Calculated properties

With DFT-r2SCAN, we obtain for cubic Sr₄Cl₇F in P4̄3m (remark: doubtful: it includes the strain energy of another functional's geometry) an energy of mixing from SrF2 and SrCl2 in the Fm-3m structure of 65.70 meV/atom.
With PET-OMAD-S (machine-learned potential), we obtain for cubic strontium fluorochloride in F4̄3m (remark: doubtful: the cell and its end members may not have kept one structure) an energy of mixing from SrF2 and SrCl2 in the Fm-3m structure of 194.6 meV/atom.